Simulation summary

With r2SCAN with HSE06 band edges, we obtain for a Mg atom occupying a Sb lattice site in SbP5O14 (Pnma) (remark: further charges may be stable) a ZPL of the conduction-band-to-defect transition (initial charge state 0) of 4.56 eV, a lattice reorganization energy λ (e⁻ capture, initial q = 0) of 1.62 eV, an avg. phonon energy (e⁻ capture at q = 0) of 86 meV, a classical energy barrier to non-radiative electron capture by the defect in charge state 0 of 1.34 eV, an emission peak energy for radiative electron capture in charge state 0 of 2.94 eV and an emission FWHM at 300 K for electron capture in charge state 0 of 0.91 eV. Calculations on a-TiLaNb (atomic ratio Ti:La:Nb = 55:27:18) with r2SCAN meta-GGA (remark: a learned potential made the glass; the alloy has partly unmixed; this method failed its lab check) yield a κ_total(100 K) of 1.93 W m-1 K-1, a κ_total(150 K) of 2.78 W m-1 K-1, a κ_total(200 K) of 3.60 W m-1 K-1, a κ_total(250 K) of 4.41 W m-1 K-1, a κ_total(400 K) of 6.88 W m-1 K-1 and a κ_total(500 K) of 8.56 W m-1 K-1. With r2SCAN meta-GGA, we obtain for YNi4Zn (P-6m2) a dNN(Ni–Ni) of 2.40 angstrom, a shortest Ni–Zn distance of 2.43 angstrom and a shortest Y–Ni distance of 2.85 angstrom. With r2SCAN+rVV10, we obtain for C8H6Br2HgN4 (P2_1/c) a m* of holes at 6° from the a-axis of 0.80 m₀, a valence-band hole effective mass at an angle of 6° to the reciprocal axis c* of 2.2 m₀ and a mh* along b of 2.8 m₀. Calculations on the Y2AgSe(010) surface (Cmcm) (outermost layer Se, subsurface Y) with r2SCAN meta-GGA yield a directionally averaged tensile surface stress of 1.5 N/m. With r2SCAN+rVV10, we obtain for Ta2CSeS (P3m1) an avg. Bader vol. (Ta) of 11.6 Å^3, an avg. Bader vol. (C) of 11.9 Å^3, an avg. Bader vol. (Se) of 24.8 Å^3 and an avg. Bader vol. (S) of 23.0 Å^3. With r2SCAN+U, we obtain for Mn2HfO6 (Pbcn) a cell volume per atom of 9.8 Å³ per atom. With r2SCAN shifted to the HSE06 gap, we obtain for La3GdZr4O14 (R-3m) a zero-frequency electronic refractive index of 2.03, an electronic contribution to the dielectric constant of 4.14, a refractive index at 589 nm of 2.07, an optical anisotropy Δn in the long-wavelength limit of 0.001, a birefringence at 589 nm of 0.001 and an Abbe's number of 40. With r2SCAN+rVV10, we obtain for melt-quenched amorphous Al–Ti–O (18.2 at.% Al, 18.2 at.% Ti and 63.6 at.% O) (remark: a learned potential made the glass; this method failed its lab check; its conductivities tend to be low) a κAF at 300 K of 1.34 W m-1 K-1 and a thermal diffusivity α at 300 K of 0.509 mm²/s. Calculations on a N atom occupying an O lattice site in Al2MoO6 (P4_2/mnm) (Wyckoff 8j, x = 0.3, y = 0.3, z = 0.33) with r2SCAN with HSE06 band edges yield a N_unpaired (q = +3) of 0.00, a N_unpaired (q = +1) of 0.00, a N_unpaired (q = 0) of 1 and a N_unpaired (q = -1) of 0.00. With r2SCAN meta-GGA, we obtain for Zn4B6O12Te (I-43m) (remark: signs depend on the cell's orientation) an ionic part of the EO coefficient r41 of 0.54 pm/V. Calculations on gamma-MoC (P-6m2) with DFT (PBEsol) yield a near-Fermi-level density of states (DOS, window half-width ≈ 0.2 eV) of 0.211 states/eV per atom, an avg. Fermi velocity vF of 5.702 10⁵ m/s, a shear modulus (VRH average) of 255.5 GPa, an aggregate Young's modulus Y (VRH) of 624.2 GPa, a c11 of 651.9 GPa and a c12 of 231.3 GPa.